{"compound": "monoclinic BiMnO2(OH)", "space_group": "Cc", "method": "BEEF-vdW", "unit-cell volume [Å³]": 338.6, "number of atoms in the cell": 24}
{"compound": "orthorhombic SnCSi2O8", "space_group": "Pmmm", "method": "MACE-MPA-0 (machine-learned potential)", "unit cell volume [Å³]": 110.6, "number of formula units Z": 1, "volume per atom [Å³]": 9.220}
{"compound": "CdHgSeTe", "space_group": "R3m", "method": "AM05", "unit-cell volume (hexagonal axes) [Å³]": 385.3, "number of atoms in the cell": 12, "volume per atom [Å³]": 32.11}
{"compound": "tetragonal Ca2MnIr4Ga3", "space_group": "P-4m2", "method": "r²SCAN", "volume of the unit cell (10 atoms) [Å³]": 181.2}
{"compound": "monoclinic Li2Al2SeTe3", "space_group": "C2", "method": "PET-MAD-S 1.6 (machine-learned potential)", "unit cell volume [Å³]": 452.1, "number of formula units Z": 2}
{"compound": "orthorhombic phospham", "space_group": "P212121", "method": "HSE06", "unit cell volume (16 atoms) [Å³]": 156.5, "volume per atom [Å³]": 9.780}
{"compound": "orthorhombic MoCrNiIr", "space_group": "Pmmm", "method": "r²SCAN", "unit cell volume (4 atoms) [Å³]": 52.40, "volume per atom [Å³]": 13.10}
{"compound": "tetragonal Sr2CuAl7", "space_group": "I4/mmm", "method": "r²SCAN", "volume of the unit cell (Z = 4) [Å³]": 843.6}
{"compound": "Pb3CdTe4", "space_group": "Imma", "method": "MACE-MPA-0 (machine-learned potential)", "unit-cell volume (32 atoms) [Å³]": 1084, "volume per atom [Å³]": 33.89}
{"compound": "In2BNSb2", "space_group": "Cm", "method": "LDA", "volume of the conventional unit cell (12 atoms) [Å³]": 255.7}
{"compound": "cubic Cs4Ni3PdCl12", "space_group": "Im-3m", "method": "r2SCAN+U+rVV10", "unit cell volume [Å³]": 968.8, "number of formula units Z": 2, "volume per atom [Å³]": 24.22}
{"compound": "beta-NaFeO2-type zinc germanium nitride", "method": "LDA", "cell volume V [Å³]": 177.6, "number of atoms in the cell": 16, "volume per atom [Å³]": 11.10}
{"compound": "K3DySc2Te6", "space_group": "C2/m", "method": "r2SCAN+rVV10", "unit cell volume [Å³]": 789.6, "number of formula units Z": 2, "volume per atom [Å³]": 32.90}
{"compound": "tungsten", "method": "r²SCAN", "volume of the unit cell [Å³]": 31.96, "number of atoms in the cell": 2}
{"compound": "cubic CaFe3Cr4O12", "space_group": "Im-3", "method": "PBE+U", "cell volume (40 atoms) [Å³]": 417.6}
{"compound": "Al2NAs", "space_group": "P3m1", "method": "PET-OMAD-S (machine-learned potential)", "cell volume V [Å³]": 63.78, "number of formula units Z": 1}